DFT results

r2SCAN+rVV10 gives a Ni$_{2}$Si(001)/AgCoO$_{2}$(0001) stack (remark: this method failed a lab check: work of separation) a work of separation per unit area of 2.62 J/m^2.
r2SCAN+rVV10 gives I41/amd YPO4(100) on P63mc InN(10-10) a work of separation per unit area of 1.65 J/m^2, a shortest interatomic distance across the interface of 2.12 Å and a potential step due to the interface dipole of 0.815 eV.
r2SCAN+rVV10 gives Pnma SrNbO3(010) on Pnma SrRuO3(010) a work of separation per unit area of 3.97 J/m^2, a shortest interatomic distance across the interface of 2.10 Å and a ΔΦ (SrNbO$_{3}$ relative to SrRuO$_{3}$) of -2.34 eV.
r2SCAN+rVV10 gives an InGaAs$_{2}$(100) [zincblende (110)]/As$_{2}$Te$_{3}$(201) stack a work of separation per unit area of 0.31 J/m^2, a shortest interatomic distance across the interface of 3.00 Å and a potential step due to the interface dipole of 0.36 eV.
r2SCAN+rVV10 gives a Ca$_{3}$PN(110)/orthorhombic BaTiO$_{3}$(010) stack a work of separation per unit area of 0.81 J/m^2 and a shortest interatomic distance across the interface of 2.22 Å.
r2SCAN+rVV10 predicts that a Sc$_{3}$InN(111)/SiS$_{2}$(100) stack (remark: this method failed a lab check: work of separation) has a work of separation per unit area of 1.07 J/m^2.
r2SCAN+rVV10 gives a NaBr(110)/AlInN$_{2}$(100) [wurtzite (11-20)] stack a work of separation per unit area of 0.763 J/m^2, a shortest interatomic distance across the interface of 2.31 Å and a potential step due to the interface dipole of -1.59 eV.
r2SCAN+rVV10 gives P6/mmm ScB2(0001) on F-43m NiMnSb(111) a work of separation per unit area of 3.91 J/m^2, a shortest interatomic distance across the interface of 2.09 Å and a ΔΦ (ScB$_{2}$ relative to NiMnSb) of 1.86 eV.
r2SCAN+rVV10 gives Na(110) on CoSi(110) (FeSi structure) an interface separation energy of 1.56 J/m^2, an adhesion energy W$_{ad}$ (capped at twice the metal's surface energy) of 0.53 J/m^2, a wetting angle of 0 ° and an interface distance d$_{int}$ of 1.76 Å.
r2SCAN+rVV10 predicts that C2/m Al2O3(100) on I4mm BaSrTi2O6(110) [perovskite (100)] has a work of separation per unit area of 1.90 J/m^2, a shortest interatomic distance across the interface of 1.97 Å and a potential step due to the interface dipole of 0.65 eV.
r2SCAN+rVV10 gives a LaMg$_{2}$(111)/PtSi(100) stack a work of separation per unit area of 3.17 J/m^2, a shortest interatomic distance across the interface of 2.62 Å and a ΔΦ (LaMg$_{2}$ relative to PtSi) of -1.99 eV.
r2SCAN+rVV10 gives P4/nmm ZrS(001) on Cmcm InPO4(011) (remark: this method failed a lab check: work of separation) a work of separation per unit area of 1.59 J/m^2.
r2SCAN+rVV10 predicts that I4/mmm Gd2BiO2(101) on P63mc InN(10-10) (remark: this method failed a lab check: work of separation) has a work of separation per unit area of 1.49 J/m^2.
r2SCAN+rVV10 gives Fd-3m LaMg2(111) on P4/nmm TaMoN(001), fit 2 a work of separation per unit area of 2.02 J/m^2, a shortest interatomic distance across the interface of 2.22 Å and a ΔΦ (LaMg$_{2}$ relative to TaMoN) of 0.397 eV.
r2SCAN+rVV10 gives a Ti(10$\bar{1}$1)/Li(110) stack a work of separation per unit area of 2.02 J/m^2, a shortest interatomic distance across the interface of 2.80 Å and a ΔΦ (Ti relative to Li) of 0.78 eV.
r2SCAN+rVV10 predicts that the AgMg(110)/Al-terminated Ti$_{2}$AlN(0001) (211 MAX type) interface has an interface separation energy of 2.30 J/m^2, an adhesion energy W$_{ad}$ (capped at twice the metal's surface energy) of 2.18 J/m^2, a wetting angle of 0 ° and an interface distance d$_{int}$ of 2.26 Å.